compound & space group & functional & result & experiment \\
\hline
BaCaZn10 & Pmmm & r²SCAN & energy above the convex hull 47 meV per atom; atomization energy per atom 1.78 eV/atom; DOS(EF) 0.34 per eV per atom; unrenormalised electronic heat capacity coefficient 9.6 mJ/(mol K²); theoretical density 6.26 g/cm^3 & - \\
Na2Cd(SeO4)2·2H2O & P21/c & r²SCAN & isochoric molar heat capacity at 50 K 78 J/(mol K); isochoric molar heat capacity at 100 K 158 J/(mol K); isochoric molar heat capacity at 200 K 255 J/(mol K); isochoric molar heat capacity at 298 K 310 J/(mol K); isochoric molar heat capacity at 600 K 390 J/(mol K); isochoric molar heat capacity at 1000 K 426 J/(mol K) & - \\
Pd2Pt8Ga & C2/m & r²SCAN & energy above the convex hull 14 meV per atom; atomization energy per atom 5.32 eV/atom; DOS(EF) 1.07 per eV per atom; unrenormalised electronic heat capacity coefficient 27.7 mJ/(mol K²); theoretical density 18.44 g/cm^3; E_form (SOC) -0.170 eV/atom & - \\
SrPd & Cmcm & r²SCAN & energy above the convex hull 0.0 meV per atom; atomization energy per atom 3.55 eV/atom; DOS(EF) 0.24 per eV per atom; unrenormalised electronic heat capacity coefficient 1.14 mJ/(mol K²); theoretical density 5.94 g/cm^3 & - \\
cubic CdF2 & - & PET-OMAD-S (machine-learned potential) & mean coefficient of linear thermal expansion at T = 300 K 17.92 ppm/°C; Grüneisen parameter at 300 K 1.998; molar heat capacity at constant pressure and 300 K 69.69 J/(mol K); absolute entropy at 298.15 K 84.75 J/(mol K) & linear thermal expansion coefficient 22 10⁻⁶/K (fluorite, single crystal, 295 K), Grüneisen parameter 2.45, heat capacity 66.9 J/(mol K) (298.15 K), standard entropy 77 J/(mol K) (298 K) \\
RuAuZn & P4/nmm & r²SCAN & energy above the convex hull 43 meV per atom; atomization energy per atom 3.84 eV/atom; DOS(EF) 0.44 per eV per atom; unrenormalised electronic heat capacity coefficient 3.12 mJ/(mol K²); theoretical density 13.48 g/cm^3; E_form (SOC) -0.113 eV/atom & - \\
Ta6W & C2/m & r²SCAN & energy above the convex hull 7 meV per atom; atomization energy per atom 7.99 eV/atom; DOS(EF) 1.04 per eV per atom; unrenormalised electronic heat capacity coefficient 17.15 mJ/(mol K²); theoretical density 17.01 g/cm^3; E_form (SOC) -0.032 eV/atom & - \\
CoGa2IrO8 & Cmmm & r2SCAN+U & energy above the convex hull 84 meV per atom; DOS(EF) 0.26 per eV per atom; unrenormalised electronic heat capacity coefficient 7.4 mJ/(mol K²); theoretical density 7.27 g/cm^3; E_form (SOC) -1.362 eV/atom & - \\
PrScSi & I4/mmm & r²SCAN & energy above the convex hull 0.0 meV per atom; DOS(EF) 0.51 per eV per atom; unrenormalised electronic heat capacity coefficient 3.60 mJ/(mol K²); theoretical density 4.75 g/cm^3; net magnetic moment excluding 4f moments 1 μB per formula unit & - \\
BaCuAl3 & I4mm & r²SCAN & energy above the convex hull 78 meV per atom; atomization energy per atom 3.58 eV/atom; DOS(EF) 0.42 per eV per atom; unrenormalised electronic heat capacity coefficient 4.95 mJ/(mol K²); theoretical density 4.26 g/cm^3 & - \\
CaCrF6 & R-3 & r2SCAN+U & vibrational entropy at 50 K 22.4 J/(mol K); vibrational entropy at 100 K 61.6 J/(mol K); vibrational entropy at 200 K 138.4 J/(mol K); vibrational entropy at 298 K 198.4 J/(mol K); vibrational entropy at 600 K 323.2 J/(mol K); vibrational entropy at 1000 K 422.4 J/(mol K) & - \\
Nb6CoAl & Pm-3 & r²SCAN & energy above the convex hull 58 meV per atom; atomization energy per atom 5.99 eV/atom; DOS(EF) 1.00 per eV per atom; unrenormalised electronic heat capacity coefficient 18.80 mJ/(mol K²); theoretical density 7.94 g/cm^3 & - \\